Simulation summary

GFN1-xTB (tight binding) predicts that Ga$_{3}$InP$_{3}$Sb (space group R3m, rhombohedral) has a volume of the unit cell (hexagonal axes) of 585.3 Å³ and a number of formula units Z of 3.
PET-MAD-S 1.6+D3(BJ) (machine-learned potential) predicts that Na2PtI4Br2 (space group P-1) has a volume of the unit cell of 287.4 Å³ and a number of formula units Z of 1.
PBE gives Al$_{2}$AsGa$_{3}$Sb$_{4}$ (space group Cm, monoclinic) a volume of the unit cell of 578.3 Å³, a number of atoms in the cell of 20 and a volume per atom of 28.92 Å³.
LDA gives BaPb$_{2}$S$_{4}$Sr (space group P2/m, monoclinic) a volume of the unit cell of 214.3 Å³ and a number of formula units Z of 1.